Computed values

Calculations on Al substituting for Sn in Pd9NiSn2 in P4/mmm (1 in 4) with HSE06 (remark: doubtful: it includes the strain energy of another functional's geometry) yield a substitution energy E_sub of -2.2 eV.
Calculations on a S dopant on a N site (site 3 of 4) in HfTi₅N₆ in P4/mmm (1 of 24 replaced) with SevenNet-l3i5 (machine-learned potential) yield a substitution energy E_sub of 1.8 eV.
With optB88-vdW, we obtain for In substituting for Ge in TaNbGe in Pnma (1 in 8) (remark: doubtful: it includes the strain energy of another functional's geometry) a substitution energy E_sub of 1.9 eV.
Calculations on a Pd dopant on a Cu site in IrRhCuSi in F-43m (1 of 8 replaced) with r²SCAN yield a substitution energy E_sub of 1.2 eV.
With PBEsol, we obtain for Pd substituting for B in cubic BAs in F-43m (1 in 27) (remark: doubtful) a substitution energy E_sub of 2.2 eV.
Calculations on a N dopant on an O site in RaB₂SnO₆ in R-3 (1 of 18 replaced) with r2SCAN+D3(BJ) (remark: doubtful: it includes the strain energy of another functional's geometry) yield a substitution energy E_sub of 4.8 eV.
Calculations on a Mn dopant on a Si site in Zn₂SiO₄-V (1 of 4 replaced) with r2SCAN-L (remark: doubtful: it includes the strain energy of another functional's geometry) yield a substitution energy E_sub of 3.6 eV.
Calculations on Mg substituting for Al (next to 2 P and 2 Sb) in Ga6Al2P7Sb in P1 (1 in 4) with BLYP (remark: doubtful: it includes the strain energy of another functional's geometry) yield a substitution energy E_sub of 0.6 eV.
With r²SCAN, we obtain for an I dopant on a Te site (6-fold site) in Te₄O₉ in R-3 (1 of 8 replaced) (remark: doubtful: it includes the strain energy of another functional's geometry) a substitution energy E_sub of 3.8 eV.
Calculations on a Tl dopant on a Rb site in RbCu₂I₃ in Pnma (1 of 8 replaced) with HSE06 (remark: doubtful: it includes the strain energy of another functional's geometry) yield a substitution energy E_sub of 1.9 eV.
Calculations on an Al dopant on a Cu site in Bi₂CuO₄ in I4/mmm (1 of 5 replaced) with r2SCAN+D3(BJ)-ATM yield a substitution energy E_sub of -4.1 eV.
With HSE06, we obtain for a Sb dopant on a S site (site 3 of 5) in Zn₇S₅Te₂ in P1 (1 of 10 replaced) (remark: doubtful: it includes the strain energy of another functional's geometry) a substitution energy E_sub of 3.1 eV.
With r²SCAN, we obtain for a Fe dopant on a vanadium site (site 2 of 4) in ZrNb₃V₈ in P3m1 (1 of 24 replaced) a substitution energy E_sub of -0.5 eV.
With PBEsol, we obtain for Se substituting for Sb in InGaPSb in P3m1 (1 in 9) (remark: doubtful) a substitution energy E_sub of -0.4 eV.